{"formula": "GeLuS", "sg": "P4/nmm, no. 129", "xc": "r²SCAN", "cell volume [Å³]": 118.1, "number of atoms in the cell": 6, "volume per atom [Å³]": 19.68}
{"formula": "BeLiSb", "sg": "P63mc, no. 186", "xc": "r²SCAN+rVV10", "cell volume (Z = 2) [Å³]": 100.9}
{"formula": "As7In8N", "sg": "R3, no. 146", "xc": "PBEsol", "cell volume (hexagonal axes) [Å³]": 1143, "number of atoms in the cell": 48}
{"formula": "La6P2S3Se", "sg": "C2, no. 5", "xc": "PET-OMAD-S (machine-learned potential)", "cell volume [Å³]": 620.4, "number of formula units Z": 2}
{"formula": "F3Y", "sg": "Pm-3m, no. 221", "xc": "r²SCAN", "cell volume [Å³]": 82.18, "number of atoms in the cell": 4}
{"formula": "Rb4HfO4", "sg": "I-42m", "xc": "HSE06", "cell volume (18 atoms) [Å³]": 542.5}
{"formula": "CaLiN", "sg": "Pnma, no. 62", "xc": "HSE06+D3", "cell volume (Z = 4) [Å³]": 160.0}
{"formula": "Ga2O4Sn", "sg": "Ama2, no. 40", "xc": "PBEsol", "cell volume [Å³]": 414.2, "number of atoms in the cell": 28, "volume per atom [Å³]": 14.79}